Simulation summary

## AlAs, uniaxial ε_[001] = +1%, ε⊥ = 0
PBEsol results
harmonic mean of the directional hole effective masses: 0.224 m_e
ΔE vs. the undeformed cell: 0.742 meV/atom
uniaxial stress σ (positive in tension): 1.073 GPa

## antifluorite K2Te, (001) biaxial strain, ε = +2%
r2SCAN results
remark: doubtful
harmonic mean of the directional hole effective masses: 2.538 m_e

## InAlGa2S6 (Cm), -0.75% uniaxial strain parallel to [010]
PBEsol results
remark: doubtful
harmonic mean of the directional hole effective masses: 1.539 m_e

## antifluorite Li2O, at a pressure of 10 GPa
GLLB-SC results
harmonic mean of the directional hole effective masses: 1.629 m_e

## LiAlO2 (P41212)
mBJ results
harmonic mean of the directional hole effective masses: 3.073 m_e

## WMo3Te8 (Imm2), +2.4% uniaxial strain parallel to [010]
rev-vdW-DF2 results
harmonic mean of the directional hole effective masses: 0.699 m_e
ΔE vs. the undeformed cell: 1.619 meV/atom
uniaxial stress σ (positive in tension): 0.883 GPa

## PbHCl (P4/nmm)
r2SCAN results
remark: doubtful
harmonic mean of the directional hole effective masses: 0.423 m_e

## CdTe
WC results
harmonic mean of the directional hole effective masses: 0.132 m_e
experimental value: hole mass 0.66 m_e (zincblende)

## GeTiO3 (R-3), -3% (0001) biaxial strain, out-of-plane dimension fixed
rev-vdW-DF2 results
harmonic mean of the directional hole effective masses: 0.563 m_e
ΔE vs. the undeformed cell: 21.82 meV/atom
mean in-plane stress σ∥ (positive = tensile): -8.326 GPa

## HfZrO4 (P21), +1.6% biaxial strain in the (100) plane, other dimensions held
PBE results
remark: doubtful
harmonic mean of the directional hole effective masses: 2.748 m_e

## hexagonal La2O3 (P-3m1), -2% uniaxial strain along [1-100]
r²SCAN+D3(BJ)-ATM results
remark: doubtful
harmonic mean of the directional hole effective masses: 1.606 m_e

## Cs2AgSbCl6 double perovskite
PBEsol results
harmonic mean of the directional hole effective masses: 0.366 m_e